We ran r2SCAN+rVV10 on C9H15N5O3 (P-1, #2) and found that its theoretical energy band gap is 1.7 eV.

When Pd2ZrSn (P6_3/mmc, #194) is calculated with r²SCAN, the average volume per atom is 19 Å^3/atom.

We ran r²SCAN on Cu3MnS4 (P-43m, #215) and found that its ΔH_f is -0.5 eV per atom.

We ran r2SCAN + SOC on n-type conduction in beta-LiAsSe2 (remark: The undoped crystal's own electrons and holes change the coefficient by 10 μV/K or more up to 10¹⁸ per cm³ at 900 K, and the second set's often at heavier doping and lower temperature too. Those values hang on the gap, and on giving electrons and holes the same relaxation time. r2SCAN usually makes a gap too narrow. HSE06 gives these bands a gap of 1.21 eV) and found that its Seebeck coefficient α for a doping density of 1e+18/cm³ at 900 K is -470 μV K⁻¹, its Seebeck coefficient α for a doping density of 1e+19/cm³ at 900 K is -434 μV K⁻¹, its Seebeck coefficient α for a doping density of 1e+20/cm³ at 900 K is -243 μV K⁻¹ and its Seebeck coefficient α for a doping density of 1e+21/cm³ at 900 K is -89 μV K⁻¹.